Calculated properties

r²SCAN predicts that AlCTi2 MAX phase (#194) has a density of states at the Fermi energy of 0.31 per eV per atom.
r²SCAN predicts that barium zinc silicide (Ba2ZnSi) (#11) has a density of states at the Fermi energy of 0.30 per eV per atom.
r²SCAN predicts that Hf3Zr3MnSn2 intermetallic (#189) has a density of states at the Fermi energy of 0.80 per eV per atom.
r²SCAN predicts that BaAg5Ga2 (Immm) has a density of states at the Fermi energy of 0.43 per eV per atom.
r²SCAN predicts that Ti20Ge9Sb3 (Pm) has a density of states at the Fermi energy of 0.68 per eV per atom.
r2SCAN+rVV10 gives cesium rubidium thorium iodide (CsRb2ThI8) (#10) a density of states at the Fermi energy of 0.045 per eV per atom.
r²SCAN gives SrCePd2Sn4 (Amm2) a density of states at the Fermi energy of 0.38 per eV per atom.
r²SCAN gives Fe2RhPt (P4/mmm) a density of states at the Fermi energy of 0.50 per eV per atom.